Simulation summary

* RbTl(SO4)2 [R32, No. 155]: r2SCAN mass density 4.46 g cm⁻³
* HfZrGe2O8 [P-42m]: HSE06 mass density 7.148 g cm⁻³, ⟨dNN⟩ 1.924 Å, unit-cell parameter a 4.821 Å, c-axis length 5.428 Å, mean distance d_avg of the 4 nearest atoms from the Ge site 1.893 Å
* amorphous Si55Li33Y12 oxide: r2SCAN+rVV10 (remark: a learned potential made the glass) ρ 2.76 g cm⁻³
* Ti6Al2C [P-3m1]: r2SCAN mass density 4.23 g cm⁻³, E_hull (compound itself excluded from the hull) 26 meV per atom, cohesive energy Ec 5.23 eV atom⁻¹, density of states at the Fermi energy 0.76 per eV per atom
* LaFe2C2 [I4/mmm, No. 139]: r2SCAN mass density 7.39 g cm⁻³
* Po2Te [C2, No. 5]: optB86b-vdW mass density 8.40 g cm⁻³, E_hull (compound itself excluded from the hull) -12 meV per atom
* Ag2TaNbO6 [C2/m]: r2SCAN mass density 6.82 g cm⁻³, E_hull (compound itself excluded from the hull) -3 meV per atom, cohesive energy Ec 5.88 eV atom⁻¹
* Be2Al3PN6 [P31m, No. 157]: r2SCAN mass density 3.20 g cm⁻³, E_hull (compound itself excluded from the hull) 72 meV per atom, cohesive energy Ec 5.54 eV atom⁻¹